DFT results

At the r2SCAN meta-GGA level, U3AsP3 (Cc) shows a ΔHf of -1.2 eV/atom.
At the HSE06 hybrid DFT level, CsCuF4 (I4/mcm) shows a ΔHf of -2.0 eV/atom.
At the r2SCAN meta-GGA level, KCd2SnBi (Cmcm) (without spin polarization) shows a ΔHf of -0.2 eV/atom.
At the r2SCAN meta-GGA level, NiAgIr2 (P4/mmm) shows a ΔHf of 0.5 eV/atom.